KAg2PTe4 (space group I-42m); SevenNet-l3i5 (machine-learned potential); ΔEf: -0.25 eV atom⁻¹